Q: What does AFQMC on cohesion (against r2SCAN) give for LiBeAsO4 (I-4)?
A: The AFQMC correction to the cohesive energy is 0.02 eV/atom.